{"formula": "NaPdNpSe3", "sg": "P21/m", "xc": "r²SCAN+rVV10", "volume of the unit cell (Z = 2) [Å³]": 299.4}
{"formula": "ruthenium bismuth aluminum oxide RuBi2AlO6", "sg": "R-3", "xc": "BEEF-vdW", "unit cell volume (hexagonal axes, Z = 3) [Å³]": 363.1}
{"formula": "HfGeSi2O8", "sg": "Immm", "xc": "RPBE", "unit cell volume (Z = 2) [Å³]": 238.8}
{"formula": "GeSn2Te3", "sg": "P-3m1", "xc": "HSE06", "cell volume (6 atoms) [Å³]": 180.9}
{"formula": "Sn2Ge3Si3", "sg": "Cm", "xc": "r2SCAN", "conventional cell volume [Å³]": 391.7, "number of formula units Z": 2}
{"formula": "intermetallic Ni4Cu3", "sg": "I4/mmm", "xc": "EAM (force field)", "volume of the unit cell (14 atoms) [Å³]": 159.8, "volume per atom [Å³]": 11.42}
{"formula": "HfW3Ge2Si6", "sg": "Cm", "xc": "PBEsol", "unit-cell volume [Å³]": 344.3, "number of formula units Z": 2, "volume per atom [Å³]": 14.35}
{"formula": "MgV2O6", "sg": "C2/m", "xc": "PBE", "unit cell volume (18 atoms) [Å³]": 247.5}
{"formula": "Ta12AlSi5C6", "sg": "P-62m", "xc": "PBEsol", "volume of the unit cell [Å³]": 326.9, "number of atoms in the cell": 24}
{"formula": "tantalum niobium carbide TaNb2C2", "sg": "Immm", "xc": "LDA", "conventional cell volume [Å³]": 126.3, "number of formula units Z": 2}
{"formula": "ytterbium lutetium niobium oxide Yb2LuNbO6", "sg": "R3", "xc": "r2SCAN", "cell volume V (hexagonal axes) [Å³]": 396.0, "number of atoms in the cell": 30}
{"formula": "Sc4AsTe3", "sg": "Pm-3m", "xc": "r2SCAN", "unit cell volume (8 atoms) [Å³]": 193.5}
{"formula": "intermetallic Ca3Zn9InGa2", "sg": "Fmm2", "xc": "SevenNet-0 (machine-learned potential)", "cell volume V [Å³]": 1201, "number of formula units Z": 4}
{"formula": "wurtzite AlP", "xc": "GFN1-xTB (tight binding)", "cell volume V [Å³]": 86.02, "number of formula units Z": 2}
{"formula": "HfCuSiP", "sg": "P4/nmm", "xc": "LDA", "unit cell volume (8 atoms) [Å³]": 114.2}
{"formula": "Co2Pd2SiGe", "sg": "P3m1", "xc": "PET-OMat-S (machine-learned potential)", "remark": "doubtful: it relaxed to a cell whose proportions differ from the given one's by over 8%", "conventional cell volume [Å³]": 81.72, "number of formula units Z": 1, "volume per atom [Å³]": 13.62}
{"formula": "intermetallic AgCu5Pb2", "sg": "Amm2", "xc": "SevenNet-l3i5 (machine-learned potential)", "cell volume V (Z = 2) [Å³]": 269.7, "volume per atom [Å³]": 16.86}
{"formula": "simple cubic Ge", "sg": "Pm-3m", "xc": "LDA", "cell volume (1 atom) [Å³]": 18.76}
{"formula": "sodium magnesium aluminum telluride NaMg2AlTe4", "sg": "I-42m", "xc": "PET-MAD-S 1.6 (machine-learned potential)", "unit cell volume [Å³]": 543.5, "number of formula units Z": 2, "volume per atom [Å³]": 33.97}
{"formula": "scandium hafnium nitride ScHfN", "sg": "P-6m2", "xc": "PET-MAD-S 1.6 (machine-learned potential)", "volume of the conventional unit cell (6 atoms) [Å³]": 91.83}
{"formula": "Ta4Se3S3", "sg": "Pm", "xc": "PBEsol", "cell volume [Å³]": 182.8, "number of formula units Z": 1}
{"formula": "Heusler LiPd2Ge", "sg": "Fm-3m", "xc": "PBE", "unit cell volume [Å³]": 225.0, "number of formula units Z": 4}
{"formula": "TiFe2Cd", "sg": "P4/mmm", "xc": "MS1", "remark": "doubtful", "cell volume (4 atoms) [Å³]": 60.02, "volume per atom [Å³]": 15.00}
{"formula": "Cr3Si-type Nb3Rh", "xc": "PBEsol", "cell volume (Z = 2) [Å³]": 133.3, "volume per atom [Å³]": 16.66}